Computed values

Calculations on Cs2MoI6 (space group P-3m1) with M06-SX (remark: another spin order may be lower) yield a total spin moment of 2.00 μB per formula unit.
With r2SCAN meta-GGA, we obtain for C2O3Pa2Th (space group R3m) a total spin moment of 0.00 μB per formula unit.